Calculated properties

Ti$_3$CN [No. 12]; DFT (r2SCAN); density 4.82 g/cc; cohesive energy (E$_{coh}$) 6.61 eV per atom; DOS at E$_F$ 0.34 per eV per atom
EuSnBi [No. 141]; r²SCAN+rVV10; density 9.15 g/cc; decomposition energy (negative if stable) 49 meV per atom; cohesive energy (E$_{coh}$) 3.48 eV per atom; DOS at E$_F$ 0.58 per eV per atom